Computed values

We ran PBE+U on Gd1 O7 Rb1 Ta2 (#123) and found that its conventional cell volume (Z = 1) is 170.9 Å³. We ran r²SCAN on Al2 Fe1 Ir3 (#164) and found that its unit cell volume (Z = 1) is 80.88 Å³. We ran r2SCAN+rVV10 on tetragonal Sr₂NiMoO₆ and found that its volume of the conventional unit cell is 239.8 Å³, its number of atoms in the cell is 20 and its volume per atom is 11.99 Å³. We ran PET-OMAD-S+D3(BJ) (machine-learned potential) on ordered Mg₀.₆Zn₀.₄O (#166) and found that its unit cell volume (hexagonal axes, 30 atoms) is 278.7 Å³. When L12 Mg₃In is calculated with GGA-PBEsol, the conventional cell volume (4 atoms) is 88.15 Å³. When Br1 Co1 Li5 N2 (#123) is calculated with r²SCAN, the unit-cell volume (9 atoms) is 126.6 Å³ and the volume per atom is 14.07 Å³. We ran r²SCAN on Ge2 Ta1 V1 (#6) and found that its cell volume is 1272 Å³, its number of formula units Z is 19 and its volume per atom is 16.74 Å³. When rock-salt SnSe is calculated with GGA-PBE, the unit cell volume is 222.0 Å³ and the number of atoms in the cell is 8. When Ag1 As1 In2 Te2 (#119) is calculated with DFT-LDA, the cell volume V (12 atoms) is 361.0 Å³ and the volume per atom is 30.08 Å³. When Rb2ScTe3O12 (R-3m) is calculated with r²SCAN, the cell volume (hexagonal axes) is 818.6 Å³ and the number of atoms in the cell is 54. When Cu4 La4 O4 S1 Se3 (#99) is calculated with r²SCAN, the cell volume (Z = 1) is 285.6 Å³. When La1 Lu1 N2 (#123) is calculated with rSCAN, the volume of the unit cell (4 atoms) is 64.10 Å³ and the volume per atom is 16.03 Å³. We ran GGA-PBEsol on C2 Cr3 N4 W3 (#156) and found that its unit cell volume (12 atoms) is 111.3 Å³. When Bi1 Cu1 Sr1 (#194) is calculated with optB88-vdW, the conventional cell volume (Z = 2) is 167.7 Å³. When K1 Lu1 S2 (#166) is calculated with GGA-PBE, the unit cell volume (hexagonal axes, 12 atoms) is 302.1 Å³. We ran r²SCAN on Pd1 Pt1 Si2 (#26) and found that its cell volume V (Z = 2) is 119.4 Å³. We ran r²SCAN on B1 Co3 Ti1 (#221) and found that its conventional cell volume is 52.60 Å³ and its number of formula units Z is 1. When Co3 Ir1 (#156) is calculated with GGA-PBEsol, the unit cell volume is 139.2 Å³ and the number of formula units Z is 3. When w-BN (#186) is calculated with r²SCAN, the cell volume V is 23.58 Å³ and the number of atoms in the cell is 4. When Ag2 As1 Li1 Se4 (#82) is calculated with HISS+SOC, the conventional cell volume is 402.5 Å³, the number of formula units Z is 2 and the volume per atom is 25.16 Å³. We ran vdW-DF2 on Pd1 Se1 (#225) and found that its conventional cell volume (Z = 4) is 169.7 Å³. We ran DFT-LDA on Ba1 Sn1 (#63) and found that its conventional cell volume (8 atoms) is 295.3 Å³. We ran GGA-PBEsol on Pt3 Zn1 (#139) and found that its cell volume (Z = 2) is 117.1 Å³. We ran HSE on Al2 Cu1 Ni1 (#123) and found that its unit-cell volume is 49.70 Å³ and its number of formula units Z is 1.